## FrLaMnTe3 (Cmcm)
r2SCAN+rVV10 results
energy above hull: 9 meV/atom
density: 5.57 g/cm³
formation energy with spin-orbit coupling: -1.354 eV/atom

## VAsO2Br (P21/m)
r2SCAN+U results
quadrupole coupling size (As): 178 MHz
highest NQR line (As): 92.5 MHz
field gradient Vzz (Br): -8.56 ×10²¹ V/m²
field gradient's asymmetry (Br): 0.87
quadrupole coupling size (Br): 63.9 MHz
highest NQR line (Br): 35.8 MHz

## amorphous Si-Zr-O (cation ratio Si:Zr = 76:24)
r2SCAN+rVV10 results
remark: a learned potential made the glass; the cells have voids; this method failed its lab check; its conductivities tend to be low
Allen-Feldman thermal conductivity (100 K): 0.396 W/(m K)
Allen-Feldman thermal conductivity (150 K): 0.531 W/(m K)
Allen-Feldman thermal conductivity (200 K): 0.624 W/(m K)
Allen-Feldman thermal conductivity (250 K): 0.692 W/(m K)
Allen-Feldman thermal conductivity (400 K): 0.817 W/(m K)
Allen-Feldman thermal conductivity (500 K): 0.864 W/(m K)

## V3Mo3Al2 (R32)
r2SCAN + SOC results
spin magnetisation: 0.11 T

## Al2SiSe (I-42d), holes
HSE06 + SOC results
highest power factor over relaxation time (300 K): 29 ×10¹⁰ W/(m K² s)
highest power factor over relaxation time (600 K): 65 ×10¹⁰ W/(m K² s)
highest power factor over relaxation time (900 K): 89 ×10¹⁰ W/(m K² s)

## CaInSiH (P3m1)
AFQMC results
cohesive energy: 3.115 eV/atom

## BaPd3Al5 (Cmcm)
DFT (r2SCAN) results
reflectance (450 nm): 43 %
reflectance (550 nm): 53 %
reflectance (633 nm): 67 %
reflectance (650 nm): 68 %

## TlCuAlF6 (C2)
r2SCAN+U results
site moments (Cu): 0.81 μB